DFT results

| Crystal | Symmetry | Case | Theory | Remark | Result |
|---|---|---|---|---|---|
| Li2RaGeSe4 | I-42m, no. 121 | - | r2SCAN+D3(BJ)-ATM | - | lowest optical phonon at the zone centre (negative if imaginary) 55.63 cm⁻¹; mean electronic relative permittivity 5.094; long-wavelength refractive index (mean over directions) 2.257 |
| Cd2Pb2BiAs3 (cadmium lead bismuth arsenide) | C2, no. 5 | - | PET-MAD-S 1.6 (machine-learned potential) | - | lowest optical phonon at the zone centre (negative if imaginary) 31.19 cm⁻¹ |
| ottemannite (Sn2S3) | Pnma | +1.5% uniaxial strain along [010], other dimensions held | hybrid DFT (HSE06) | - | lowest optical phonon at the zone centre (negative if imaginary) 21.57 cm⁻¹ |
| Pb3Sn3Se2Te4 | C2/m, no. 12 | - | DFT (PBEsol) | doubtful: differences from other cells or methods may come from unequal k-meshes, smearings or other settings | lowest optical phonon at the zone centre (negative if imaginary) 20.48 cm⁻¹ |